DFT results

formula & space group & method & result \\
\hline
ZnRb$_4$Sb$_2$ & R$\bar{3}$m & HSE & computed minimum direct energy gap 1.51 eV; bandgap calculated with spin–orbit coupling (SOC) 1.34 eV; computed smallest same-k valence-to-conduction gap with SOC 1.34 eV \\
Rh9Ir2Pt & P4/mmm & r²SCAN & Bader volume averaged over Rh sites 13.4 Å^3; Bader volume averaged over Ir sites 15.2 Å^3; Bader volume averaged over Pt sites 15.9 Å^3 \\
La3Pd4Zn4 & Immm & r²SCAN & Im ε$_{inter}$ at ħω = 3 eV 12; Im ε$_{inter}$ at ħω = 5 eV 6.1 \\
CdCu$_2$GeSe$_3$S & Cm & r²SCAN & elastic stiffness constant C$_{46}$ -0.4 GPa \\